Simulation summary

formula & symmetry & functional & result \\
\hline
trigonal W2TiCuAl8 & P312, trigonal & MACE-MPA-0 (machine-learned potential) & unit cell volume 180.9 Å³; number of atoms in the cell 12 \\
tetragonal PdPtSi2 & P4mm, tetragonal & AM05 & volume of the conventional unit cell 56.10 Å³; number of formula units Z 1 \\